Calculated properties

Within r²SCAN+D3(BJ), trigonal ZrP2O6H2 (space group #164) is found to have a bulk modulus B0 of 46 GPa.
Cu_{i} in příbramite (CuSbSe2) (space group #62) was studied in HSE06 hybrid DFT (remark: further charges may be stable), where its transition level (+1/−1) above Ev equals 1.15 eV and its transition level (+1/−1) below Ec equals 0.06 eV.
Within r2SCAN meta-GGA, cubic FeMn2Ge (space group #216) is found to have an enthalpy of formation of -0.05 eV per atom.
Within r²SCAN shifted to the HSE06 gap, monoclinic Mo3Zn2K2O12 (space group #14) is found to have a n(589 nm) at 28° from c of 1.90, a refractive index along the b axis at 589 nm of 1.91 and a 589 nm refractive index along an indicatrix axis inclined at 47° to a of 1.92.
Within r2SCAN meta-GGA, orthorhombic Ga8Au2Pd3 (space group #65) is found to have an unscreened free-carrier plasma energy ħω_p of 5.74 eV, a lowest bare plasma energy over all polarisations of 5.13 eV, a first (lowest) plasmon energy of 14.12 eV, a plasmonic FOM (−Re ε/Im ε) at 633 nm of 0.42, an αs (opaque sample) of 29 % and a light transmittance τv of a 10 nm layer of 20 %.
Sc4CoCu3 (space group P4/mmm) was studied in HISS, where its magnetic moment equals 0.07 μB per atom.
Within r²SCAN and r²SCAN+rVV10, rhombohedral CoGeTe3 (space group #148) is found to have an ε_inf of 17.6, a lattice contribution to the static dielectric constant of 0.79, a refr. index of 4.20, a birefringence of 1.319, a sub-gap reflectivity R of 0.379 and an electronic part of the polarisability (αel) of 26.0 Å³ per formula unit.
Within r2SCAN meta-GGA, Li8Sm7Ge10 (space group Cmmm) is found to have an enthalpy of formation of -0.78 eV per atom.
Sr2Ca2Bi2O (space group I4/mmm) was studied in r²SCAN+SOC (remark: The undoped crystal's own electrons and holes change the coefficient by 10 μV/K or more up to 10¹⁸ per cm³ at 900 K, and the second set's often at heavier doping and lower temperature too. Those values hang on the gap, and on giving electrons and holes the same relaxation time. r2SCAN usually makes a gap too narrow. HSE06 gives these bands a gap of 0.75 eV), where its relaxation-time-normalized electrical conductivity of the undoped crystal parallel to the a axis at 300 K equals 1.2e-05 ×10¹⁸ per Ω m s, its relaxation-time-normalized electrical conductivity of the undoped crystal parallel to the a axis at 600 K equals 0.012 ×10¹⁸ per Ω m s, its relaxation-time-normalized electrical conductivity of the undoped crystal parallel to the a axis at 900 K equals 0.16 ×10¹⁸ per Ω m s, its ratio of c-axis electrical conductivity to relaxation time at 300 K without doping equals 1.5e-06 ×10¹⁸ per Ω m s, its ratio of c-axis electrical conductivity to relaxation time at 600 K without doping equals 0.0019 ×10¹⁸ per Ω m s and its ratio of c-axis electrical conductivity to relaxation time at 900 K without doping equals 0.028 ×10¹⁸ per Ω m s.
Within AMSET (r²SCAN's bands fitted to HSE06's, with spin-orbit coupling), tetragonal Zn2CdMgTe4 (space group #121) is found to have a polar optical phonon (POP) fraction of intrinsic electron scattering at 300 K of 97 %, a best-to-worst-axis S²σ ratio at 300 K from AMSET, at the electron concentration that maximizes the best-axis S²σ of 1.1, an AMSET power factor at 300 K and optimal electron doping along the most favourable axis of 6.6 μW/(cm K²), an electrical conductivity at an electron concentration of 10¹⁹ cm⁻³ and 300 K (AMSET) of 620 S/cm and an electron mobility at n = 10¹⁹ cm⁻³ and 300 K (AMSET) of 387 cm²/Vs.
monoclinic C14H8O4 (space group #14) was studied in HSE06 hybrid DFT, where its computed energy gap equals 2.43 eV.
Within BEEF-vdW, trigonal Zn2Pb4Se5Te (space group #156) is found to have an electron effective mass of 0.70 m0.
Within r2SCAN meta-GGA, rhombohedral SrAsH (space group #160) is found to have an energy above the convex hull of 0.0 meV/atom, a cohesion energy of 3.21 eV per atom and a mass per unit volume of 4.05 g/cm³.
Within r2SCAN meta-GGA, tetragonal HgAg2O4 (space group #88) is found to have an energy separation between the two highest valence bands of 0.01 eV.
CB electrons in orthorhombic TiGa2O5 (space group #63) was studied in r²SCAN+SOC, where its thermoelectric power (TEP) at 300 K with doping of 1e+18 per cubic centimetre equals -560 μV K⁻¹, its thermoelectric power (TEP) at 300 K with doping of 1e+19 per cubic centimetre equals -363 μV K⁻¹, its thermoelectric power (TEP) at 300 K with doping of 1e+20 per cubic centimetre equals -178 μV K⁻¹ and its thermoelectric power (TEP) at 300 K with doping of 1e+21 per cubic centimetre equals -64 μV K⁻¹.
Within r²SCAN+rVV10 with HSE06 band edges, Fd-3m Ge(111) on an I4/mcm AgAuF4(112) substrate is found to have a VBO (Ge relative to AgAuF4) of 1.80 eV and a CBO (Ge relative to AgAuF4) of 0.17 eV.